At the MACE-MPA-0 (machine-learned potential) level, Hf4Ru5Ga [P4/mmm] shows a unit-cell volume of 163.8 Å³ and a number of formula units Z of 1.
According to r²SCAN, SmCrS3 [Pnma] has a unit-cell volume of 374.8 Å³ and a number of formula units Z of 4.
At the PBE level, trigonal tellurium [P3_221] shows a unit-cell volume of 104.2 Å³ and a number of atoms in the cell of 3.
According to GFN1-xTB (tight binding), brookite titanium dioxide has a unit-cell volume of 230.7 Å³ and a number of atoms in the cell of 24.
At the r²SCAN level, Sr6InGe2 [Immm] shows a unit-cell volume (Z = 4) of 1326 Å³ and a volume per atom of 36.84 Å³.
According to HISS, lanthanum scandate [R-3] has a unit-cell volume (hexagonal axes) of 427.6 Å³ and a number of formula units Z of 6.
According to r²SCAN, Rh2CuBe3 [P-3m1] has a unit-cell volume (6 atoms) of 60.96 Å³.
According to r²SCAN, NbCo2Pt [P4/mmm] has a unit-cell volume (4 atoms) of 52.73 Å³.
At the PET-MAD-S 1.6+D3(BJ) (machine-learned potential) level, zinc selenide [R-3m] shows a unit-cell volume (hexagonal axes, Z = 6) of 268.1 Å³.
According to PBE+D3(BJ), WMoSe2Te2 [P-6m2] has a unit-cell volume of 131.2 Å³ and a number of formula units Z of 1.
According to r²SCAN, V2Ir3Mg [P4/mmm] has a unit-cell volume of 84.94 Å³ and a number of atoms in the cell of 6.
According to PBEsol, Hf4ZrTi2IrSi8 [Pm] has a unit-cell volume (Z = 1) of 252.5 Å³.
At the HSE06 level, ScPt2Cd [Fmmm] shows a unit-cell volume (16 atoms) of 271.7 Å³.
At the EAM (force field) level, Pd3Pt5 [I4/mmm] shows a unit-cell volume of 237.1 Å³ and a number of formula units Z of 2.
At the PET-OMat-S (machine-learned potential) level, EuAgSeF [P4/nmm] shows a unit-cell volume of 160.6 Å³, a number of atoms in the cell of 8 and a volume per atom of 20.07 Å³.
According to HSE06+D3(BJ), TlGaSeTe [P-6m2] has a unit-cell volume (8 atoms) of 228.2 Å³ and a volume per atom of 28.53 Å³.
According to MS-B86bl, TaNbO5 [P4/nmm] has a unit-cell volume of 204.3 Å³, a number of formula units Z of 2 and a volume per atom of 14.60 Å³.
According to rVV10, LaPbPI2 [P-6m2] has a unit-cell volume (Z = 1) of 226.3 Å³ and a volume per atom of 45.25 Å³.
According to HSE06, LaAgO [P4/nmm] has a unit-cell volume of 130.2 Å³ and a number of formula units Z of 2.
At the GFN1-xTB (tight binding) level, GaB3PAs3 [Cm] shows a unit-cell volume of 243.9 Å³, a number of atoms in the cell of 16 and a volume per atom of 15.25 Å³.
At the LDA level, SnGe7 [P-43m] shows a unit-cell volume (8 atoms) of 185.5 Å³.
At the r²SCAN level, Mg3PdP2 [I-42d] shows a unit-cell volume (24 atoms) of 434.6 Å³.
At the r2SCAN+D3(BJ) level, Sc2Sb2S3Te3 [Pm] shows a unit-cell volume of 273.7 Å³ and a number of formula units Z of 1.
At the PET-OMat-S+D3(BJ) (machine-learned potential) level, ZnSiPAs [I212121] shows a unit-cell volume of 319.3 Å³ and a number of atoms in the cell of 16.